DFT results

- Ba3MgAu5 (space group P6_3/mcm): DFT (r2SCAN) unit cell volume 513.5 Å³, number of atoms in the cell 18, volume per atom 28.53 Å³
- Sr2Si3Al (space group P-6m2): DFT (r2SCAN) unit-cell volume 143.5 Å³, number of formula units Z 1
- YNiGa2 (space group Cmcm): DFT (r2SCAN) volume of the unit cell 274.1 Å³, number of formula units Z 4, volume per atom 17.13 Å³
- MgCu2SiSe4 (space group I-42m): rev-vdW-DF2 unit cell volume (Z = 2) 355.6 Å³